DFT results

## LiNaSe (No. 62), mobile electrons
r2SCAN + SOC results
Seebeck coefficient (1e+18 cm⁻³ doping, 300 K): -322 uV/K
Seebeck coefficient (1e+19 cm⁻³ doping, 300 K): -142 uV/K
Seebeck coefficient (1e+20 cm⁻³ doping, 300 K): -38 uV/K

## AlPtTa (No. 216), mobile electrons
r2SCAN + SOC results
remark: The undoped crystal's own electrons and holes change the coefficient by 10 μV/K or more up to 10¹⁹ per cm³ at 900 K, and the second set's often at heavier doping and lower temperature too. Those values hang on the gap, and on giving electrons and holes the same relaxation time. HSE06 gives these bands a gap of 1.12 eV
Seebeck coefficient (1e+18 cm⁻³ doping, 300 K): -415 uV/K
Seebeck coefficient (1e+19 cm⁻³ doping, 300 K): -224 uV/K
Seebeck coefficient (1e+20 cm⁻³ doping, 300 K): -78 uV/K
Seebeck coefficient (1e+21 cm⁻³ doping, 300 K): -23 uV/K

## BaCuAs (P-6m2), electrons
r2SCAN + SOC results
remark: The undoped crystal's own electrons and holes change the coefficient by 10 μV/K or more up to 10¹⁹ per cm³ at 300 K, up to 10²⁰ at 600 K and up to 10²¹ at 900 K, and the second set's often at heavier doping and lower temperature too. Those values, of which some even have their sign reversed, hang on the gap, and on giving electrons and holes the same relaxation time. r2SCAN usually makes a gap too narrow. HSE06 gives these bands a gap of 0.55 eV
Seebeck coefficient (1e+18 cm⁻³ doping, 300 K): 129 uV/K
Seebeck coefficient (1e+19 cm⁻³ doping, 300 K): -308 uV/K
Seebeck coefficient (1e+20 cm⁻³ doping, 300 K): -359 uV/K
Seebeck coefficient (1e+21 cm⁻³ doping, 300 K): -170 uV/K

## Mg2SrAs2 (No. 164), hole-type charge carriers
HSE06 + SOC results
Seebeck coefficient (1e+18 cm⁻³ doping, 300 K): 475 uV/K
Seebeck coefficient (1e+19 cm⁻³ doping, 300 K): 281 uV/K
Seebeck coefficient (1e+20 cm⁻³ doping, 300 K): 114 uV/K
Seebeck coefficient (1e+21 cm⁻³ doping, 300 K): 41 uV/K

## LaMgCuP2 (P3m1), electrons
HSE06 + SOC results
Seebeck coefficient (1e+18 cm⁻³ doping, 300 K): -542 uV/K
Seebeck coefficient (1e+19 cm⁻³ doping, 300 K): -346 uV/K
Seebeck coefficient (1e+20 cm⁻³ doping, 300 K): -163 uV/K
Seebeck coefficient (1e+21 cm⁻³ doping, 300 K): -63 uV/K

## LiKTe (No. 129), hole-type charge carriers
r2SCAN + SOC results
Seebeck coefficient (1e+18 cm⁻³ doping, 300 K): 540 uV/K
Seebeck coefficient (1e+19 cm⁻³ doping, 300 K): 342 uV/K
Seebeck coefficient (1e+20 cm⁻³ doping, 300 K): 150 uV/K
Seebeck coefficient (1e+21 cm⁻³ doping, 300 K): 53 uV/K

## Zn2Ti3O8 (P4332), electrons
HSE06 + SOC results
Seebeck coefficient (1e+18 cm⁻³ doping, 300 K): -477 uV/K
Seebeck coefficient (1e+19 cm⁻³ doping, 300 K): -282 uV/K
Seebeck coefficient (1e+20 cm⁻³ doping, 300 K): -114 uV/K

## In3BiS4 (No. 9), mobile electrons
HSE06 + SOC results
Seebeck coefficient (1e+18 cm⁻³ doping, 300 K): -340 uV/K
Seebeck coefficient (1e+19 cm⁻³ doping, 300 K): -155 uV/K
Seebeck coefficient (1e+20 cm⁻³ doping, 300 K): -43 uV/K

## SbB3O6 (No. 5), hole-type charge carriers
r2SCAN + SOC results
Seebeck coefficient (1e+18 cm⁻³ doping, 300 K): 657 uV/K
Seebeck coefficient (1e+19 cm⁻³ doping, 300 K): 459 uV/K
Seebeck coefficient (1e+20 cm⁻³ doping, 300 K): 264 uV/K
Seebeck coefficient (1e+21 cm⁻³ doping, 300 K): 95 uV/K

## Mo3KS3 (No. 176), mobile electrons
r2SCAN + SOC results
remark: The undoped crystal's own electrons and holes change the coefficient by 10 μV/K or more up to 10²⁰ per cm³ at 300 K, up to 10²⁰ at 600 K and up to 10²⁰ at 900 K, and the second set's often at heavier doping and lower temperature too. Those values hang on the overlap, and on giving electrons and holes the same relaxation time. r2SCAN can close a real gap. HSE06 gives these bands no gap
Seebeck coefficient (1e+18 cm⁻³ doping, 300 K): -1 uV/K
Seebeck coefficient (1e+19 cm⁻³ doping, 300 K): -5 uV/K
Seebeck coefficient (1e+21 cm⁻³ doping, 300 K): -14 uV/K

## AgLa5S8 (No. 82), hole-type charge carriers
HSE06 + SOC results
Seebeck coefficient (1e+18 cm⁻³ doping, 300 K): 618 uV/K
Seebeck coefficient (1e+19 cm⁻³ doping, 300 K): 419 uV/K
Seebeck coefficient (1e+20 cm⁻³ doping, 300 K): 224 uV/K
Seebeck coefficient (1e+21 cm⁻³ doping, 300 K): 54 uV/K

## Cd3Te2S (No. 156), mobile electrons
r2SCAN + SOC results
remark: The undoped crystal's own electrons and holes change the coefficient by 10 μV/K or more up to 10¹⁸ per cm³ at 600 K and up to 10¹⁹ at 900 K, and the second set's often at heavier doping and lower temperature too. Those values hang on the gap, and on giving electrons and holes the same relaxation time. r2SCAN usually makes a gap too narrow. HSE06 gives these bands a gap of 0.70 eV
Seebeck coefficient (1e+18 cm⁻³ doping, 300 K): -215 uV/K
Seebeck coefficient (1e+19 cm⁻³ doping, 300 K): -77 uV/K
Seebeck coefficient (1e+20 cm⁻³ doping, 300 K): -26 uV/K

## wurtz-stannite CdAg2GeS4, hole-type charge carriers
r2SCAN + SOC results
remark: The undoped crystal's own electrons and holes change the coefficient by 10 μV/K or more up to 10¹⁸ per cm³ at 900 K, and the second set's often at heavier doping and lower temperature too. Those values hang on the gap, and on giving electrons and holes the same relaxation time. r2SCAN usually makes a gap too narrow. HSE06 gives these bands a gap of 1.75 eV
Seebeck coefficient (1e+18 cm⁻³ doping, 300 K): 536 uV/K
Seebeck coefficient (1e+19 cm⁻³ doping, 300 K): 342 uV/K
Seebeck coefficient (1e+20 cm⁻³ doping, 300 K): 174 uV/K
Seebeck coefficient (1e+21 cm⁻³ doping, 300 K): 65 uV/K

## AlKF4 (No. 123), hole-type charge carriers
HSE06 + SOC results
remark: The holes are so heavy that they may hop rather than move in bands, which the calculation assumes
Seebeck coefficient (1e+18 cm⁻³ doping, 300 K): 811 uV/K
Seebeck coefficient (1e+19 cm⁻³ doping, 300 K): 613 uV/K
Seebeck coefficient (1e+20 cm⁻³ doping, 300 K): 415 uV/K
Seebeck coefficient (1e+21 cm⁻³ doping, 300 K): 226 uV/K

## Zn2NBr (Pna21), holes
r2SCAN + SOC results
Seebeck coefficient (1e+18 cm⁻³ doping, 300 K): 658 uV/K
Seebeck coefficient (1e+19 cm⁻³ doping, 300 K): 460 uV/K
Seebeck coefficient (1e+20 cm⁻³ doping, 300 K): 270 uV/K
Seebeck coefficient (1e+21 cm⁻³ doping, 300 K): 110 uV/K

## rhombohedral TiBaO3 (No. 160), hole-type charge carriers
r2SCAN + SOC results
Seebeck coefficient (1e+18 cm⁻³ doping, 300 K): 747 uV/K
Seebeck coefficient (1e+19 cm⁻³ doping, 300 K): 549 uV/K
Seebeck coefficient (1e+20 cm⁻³ doping, 300 K): 353 uV/K
Seebeck coefficient (1e+21 cm⁻³ doping, 300 K): 165 uV/K